DFT results

compound, space group, method, result
cubic LAO, Pm-3m, SevenNet-0 (machine-learned potential), conventional cell volume (Z = 1) 55.36 Å³
L12 TiPd3, Pm-3m, PBEsol, conventional cell volume 57.91 Å³; number of atoms in the cell 4; volume per atom 14.48 Å³